Computed values

W₃MoS₂Se₆ [P3m1] by PET-OMat-S+D3(BJ) (machine-learned potential) => volume of the conventional unit cell (12 atoms) 231.8 Å³, volume per atom 19.32 Å³
Pb₅Si₄C₃ [Pm] by PET-OMat-S (machine-learned potential) => volume of the conventional unit cell 289.3 Å³, number of formula units Z 1, volume per atom 24.10 Å³
LuScH₂Br₄ [P6̄] by HSE06+D3 => volume of the conventional unit cell 498.6 Å³, number of formula units Z 3
EuAuAs [P63/mmc] by DFT-PBEsol => volume of the conventional unit cell 135.1 Å³, number of formula units Z 2
Na₂Pb₂S₃ [R3̄m] by r2SCAN+rVV10 => volume of the conventional unit cell (hexagonal axes) 516.8 Å³, number of atoms in the cell 21, volume per atom 24.61 Å³
CsCu2Cl3 [Cmcm] by r2SCAN+rVV10 => volume of the conventional unit cell 586.8 Å³, number of formula units Z 4
caesium manganate (Cs₂MnO₄) [Pnma] by r2SCAN+U => volume of the conventional unit cell 591.6 Å³, number of atoms in the cell 28
VCu2 [Immm] by MACE-MPA-0 (machine-learned potential) => volume of the conventional unit cell 74.82 Å³, number of atoms in the cell 6
NiSeO₄·H₂O [C2/c] by r2SCAN+U+rVV10 => volume of the conventional unit cell 365.0 Å³, number of atoms in the cell 36, volume per atom 10.14 Å³
HfRu₃B [Pm3̄m] by DFT-PBEsol => volume of the conventional unit cell 67.49 Å³, number of formula units Z 1, volume per atom 13.50 Å³
tungsten carbide (WC) [P6₃mc] by DFT-PBE => volume of the conventional unit cell 102.2 Å³, number of formula units Z 4
Mg₄Ni₃Pd [R3̄m] by DFT-r2SCAN => volume of the conventional unit cell (hexagonal axes) 342.0 Å³, number of atoms in the cell 24, volume per atom 14.25 Å³
Ti2SiGe3 [Pc] by DFT-PBE => volume of the conventional unit cell (12 atoms) 189.2 Å³, volume per atom 15.77 Å³
Sr₃Pd₂Au₉ [Immm] by DFT-r2SCAN => volume of the conventional unit cell (28 atoms) 607.6 Å³
La4Pd2Zn2BC [I4/mmm] by DFT-r2SCAN => volume of the conventional unit cell (Z = 2) 466.9 Å³
NaZn₂As₂ [I4/mmm] by rev-vdW-DF2 => volume of the conventional unit cell (Z = 2) 207.9 Å³
Ta₃SnTe₆ [P6₃/mcm] by DFT-PBE => volume of the conventional unit cell (20 atoms) 595.0 Å³
tin (Sn) [Ia3̄] by SevenNet-0 (machine-learned potential) => volume of the conventional unit cell (16 atoms) 530.8 Å³
YZnSn [P6₃/mmc] by DFT-PBEsol => volume of the conventional unit cell 130.3 Å³, number of atoms in the cell 6
NiAl₂CrO₆ [P1] by r2SCAN+U => volume of the conventional unit cell (10 atoms) 90.30 Å³
dimolybdenum carbide (Mo₂C) [Pnnm] by DFT-r2SCAN => volume of the conventional unit cell (6 atoms) 74.34 Å³
LiAgScAlSe4 [I-4] by DFT-PBEsol => volume of the conventional unit cell (Z = 2) 395.9 Å³
Zn₄Ge₃Se₁₀ [I4̄2d] by r2SCAN+rVV10 => volume of the conventional unit cell (Z = 4) 1653 Å³
SrAl₂GaGe [Imm2] by PET-MAD-S 1.6 (machine-learned potential) => volume of the conventional unit cell (Z = 2) 217.7 Å³